First-principles data

Task: estimate the r2SCAN+rVV10 result for AsS2 (space group C2, #5) (T = 300 K).
Answer: lattice thermal conductivity κL of an individual 100 nm crystallite along the a axis 1.8 W m⁻¹ K⁻¹, lattice thermal conductivity along the b axis within a single 100 nm grain 1.2 W m⁻¹ K⁻¹ and κL along c in a single 100 nm grain 0.76 W m⁻¹ K⁻¹

Q: What does optB88-vdW give for GeSn9 (space group R3m, #160)?
A: The DOS near EF (about ±0.2 eV) is 0.090 states/eV per atom.

Q: What does r2SCAN+U give for FeAsO4 (space group Pnma, #62)?
A: The incompressibility is 61 GPa.

Q: What does r2SCAN+rVV10 give for the (010) surface plane of Hf2B3 (space group Cmcm, #63)?
A: The electron work function is 4.08 eV.

Q: What does r²SCAN give for Ni9IrGa2 (space group P4/mmm, #123)?
A: The Ni 3d PDOS at EF (states/eV/Ni atom) is 0.98, the Ir 5d PDOS at EF (states/eV/Ir atom) is 1.05, the Ga 4s PDOS at EF (states/eV/Ga atom) is 0.047 and the Ga 4p PDOS at EF (states/eV/Ga atom) is 0.19.

Q: What does DFT-LDA give for LaRhAu2 (space group I4/mmm, #139)?
A: The E_f is -0.58 eV atom⁻¹.

Task: estimate the r2SCAN+rVV10 result for the ruthenium(0001)–lithium oxide (111) interface (remark: this method failed a lab check: a work of adhesion's change between two substrates).
Answer: work of separation (WoS) 0.68 J/m², metal–substrate work of adhesion Wa (not exceeding 2σ_metal) 0.68 J/m² and contact angle 142 degrees

Q: What does DFT-LDA give for Hf3ZrCN3 (space group Pm-3m, #221) (remark: doubtful: it includes the strain energy of another functional's geometry)?
A: The E_f is -2.11 eV atom⁻¹.

Q: What does HSE give for Mg2VO3 (space group Immm) (+2% uniaxial strain along [010])?
A: The cell volume per atom is 9.6 A^3/atom.

Task: estimate the CAM-B3LYP result for Rb2Li2SSe (space group P4mm, #99).
Answer: cell volume per atom 25.1 A^3/atom

Q: What does r2SCAN+rVV10 give for TaMoSi3C5 (space group P3m1, #156) (remark: doubtful: it includes the strain energy of another functional's geometry)?
A: The E_f is -0.04 eV atom⁻¹.

Task: estimate the r²SCAN result for TlPuO(AsO4) (space group C2/c, #15).
Answer: energy above the convex hull 35 meV per atom, cohesive energy (E_coh) 4.89 eV atom⁻¹, calculated density 7.48 g/cm3 and DFT+SOC formation energy -2.081 eV atom⁻¹

Q: What does r²SCAN give for Ag3ZnAl6 (space group P-3m1)?
A: The electric field gradient Vzz at Zn is -2.59 ×10²¹ V/m², the EFG asymmetry parameter η at the Zn site is 0.00, the abs(CQ) for Zn is 7.64 MHz and the highest Zn NQR frequency is 2.29 MHz.

Q: What does r2SCAN+SOC give for holes in Ca4SbAsO (space group I4mm, #107)?
A: The S (600 K, doping 1e+18 cm⁻³) is 538 μV K⁻¹, the S (600 K, doping 1e+19 cm⁻³) is 344 μV K⁻¹, the S (600 K, doping 1e+20 cm⁻³) is 177 μV K⁻¹ and the S (600 K, doping 1e+21 cm⁻³) is 65 μV K⁻¹.

Task: estimate the r²SCAN result for a randomly substituted solid solution of Ni3Ge0.75Sn0.25 (space group Pm-3m, #221).
Answer: average Ni–Ge bond length 2.51 angstrom and average Ni–Sn bond length 2.58 angstrom

Q: What does r²SCAN give for Ca2SnSbO6 (space group P21/m, #11)?
A: The ħω_p (intraband, unscreened) is 2.31 eV, the lowest of the three principal unscreened plasma energies is 1.26 eV, the lowest bulk plasmon energy is 1.65 eV, the threshold photon energy ħω_ib for interband absorption is 3.92 eV, the optical transparency window width ΔE above the plasmon is 2.27 eV and the αs (opaque sample) is 74 %.

Task: estimate the r²SCAN result for Ca2Pd4InGe3 (space group P-4m2, #115).
Answer: imaginary part of the interband dielectric function at 3 eV 4.5 and imaginary part of the interband dielectric function at 5 eV 6.4

Task: estimate the HSE12 result for NbI5 (space group P-1, #2) (under 6 GPa).
Answer: calculated electronic band gap 0.94 eV
In the lab, NbI5 (phase not stated) at ambient pressure shows a band gap of 1.0 eV.

Task: estimate the PBE0 result for La on Hf's site next to Mg on Hf's site in HfO2 (space group Pca21) (remark: the host may rearrange around La_Hf–Mg_Hf(+1)).
Answer: charge-state transition level (0/+) referenced to the VBM 0.98 eV

Q: What does r²SCAN give for DyPtIn (space group P-62m, #189) (remark: metallic, and in good metals electrons carry most of the heat)?
A: The B/G is 3.20, the vl is 3.61 km/s, the S-wave velocity VS is 1.69 km/s, the mean sound speed is 1.91 km/s, the characteristic Debye temperature Θ is 204 K and the minimal lattice thermal conductivity (k_min) is 0.50 W m⁻¹ K⁻¹.

Q: What does r²SCAN give for the neutral Al vacancy (V(Al)) in Ti3AlC2 MAX phase (under aluminum-rich conditions)?
A: The formation energy is 2.89 eV.

Task: estimate the r2SCAN+U result for TiWF6 (space group P-1, #2).
Answer: modulus of elasticity in shear 19 GPa and modulus of elasticity 45 GPa

Task: estimate the rVV10 result for Hf2TiSe6 (space group R-3, #148) ((0001)-plane biaxial strain: -3%) (remark: without LO-TO splitting).
Answer: highest Γ-point phonon frequency 246 cm⁻¹

Task: estimate the r2SCAN+rVV10 result for NaPb2ScCl8 (space group P2/m, #10).
Answer: average Bader charge of Na 0.89 e, average Bader charge of Pb 1.35 e, average Bader charge of Sc 2.03 e and average Bader charge of Cl -0.70 e